Simulation summary

When Ti2CoSi2 (space group P4/mbm) is calculated with GGA-PBEsol, the bulk modulus is 180 GPa. We ran r²SCAN on CaTa2O3(PO4)2 (space group C2/c) and found that its bulk modulus is 98 GPa. We ran GGA-PBEsol on CaAg2S2 (space group I41/amd) and found that its bulk modulus is 51 GPa. We ran r²SCAN on Y2IrPd3In2 (space group P3m1) and found that its bulk modulus is 116 GPa. We ran GGA-PBEsol on Na4CdZnSn2 (space group C2/m) and found that its bulk modulus is 21 GPa. We ran r²SCAN on ZrTa3Ga2 (space group Fmm2) and found that its bulk modulus is 177 GPa. When LaYRhPt (space group Amm2) is calculated with r²SCAN, the bulk modulus is 95 GPa. We ran r²SCAN on FeInZr2AsO5 (space group P21/c) and found that its bulk modulus is 134 GPa. When Pd6Al5 (space group Immm) is calculated with r²SCAN, the bulk modulus is 152 GPa. We ran r²SCAN on strontium lutetium oxide (SrLu2O4) (space group Cmcm) and found that its bulk modulus is 139 GPa. We ran r²SCAN on MoRuP (space group Pnma) and found that its bulk modulus is 277 GPa. We ran r²SCAN on CoMn2Te4 (space group C2/m) and found that its bulk modulus is 57 GPa. When TiCu2 (space group Cmcm) is calculated with r²SCAN, the bulk modulus is 151 GPa. When ZrNiCuGa (space group F-43m) is calculated with r²SCAN, the bulk modulus is 156 GPa. We ran PET-OMat-S (machine-learned potential) on NaLaTe2 (space group R-3m) and found that its bulk modulus is 26 GPa. We ran r²SCAN on BaPb2IF5 (space group P4/nmm) and found that its bulk modulus is 39 GPa. When AgCu3O2 (space group R-3m) is calculated with r²SCAN, the bulk modulus is 84 GPa. When Lu5Mo2O12 (space group C2) is calculated with r2SCAN+U, the bulk modulus is 176 GPa. When BaNi2Ge (space group Pmmn) is calculated with r²SCAN, the bulk modulus is 66 GPa. We ran r²SCAN on Fe3Ir8 (space group C2/m) and found that its bulk modulus is 303 GPa. We ran r2SCAN+U on YVO3 (space group C2/c) and found that its bulk modulus is 183 GPa. We ran r²SCAN on WFeRhPt (space group I-4m2) and found that its bulk modulus is 272 GPa. When Na5SbO5 (space group C2/m) is calculated with r²SCAN, the bulk modulus is 72 GPa. We ran r²SCAN on FeNi6Pd (space group P4/mmm) and found that its bulk modulus is 209 GPa. We ran GGA-PBEsol on LaCoRh (space group Imma) (remark: not the ground state) and found that its bulk modulus is 131 GPa. We ran r2SCAN+U+rVV10 on Ti2SnO6 (space group P42/mnm) and found that its bulk modulus is 231 GPa. We ran r²SCAN on Y3MgC (space group Pm-3m) and found that its bulk modulus is 70 GPa. When Mg3Rh4B2 (space group P2/m) is calculated with r²SCAN, the bulk modulus is 139 GPa. We ran r²SCAN on NbNi5Zn4 (space group P4/mmm) and found that its bulk modulus is 177 GPa. We ran r2SCAN+U on Ba2Cu2CrF12 (space group P-1) and found that its bulk modulus is 67 GPa. When Ba2SrZn3F12 (space group R-3m) is calculated with r²SCAN, the bulk modulus is 70 GPa. When PtPdAg4 (space group Pmmm) is calculated with GGA-PBEsol, the bulk modulus is 155 GPa.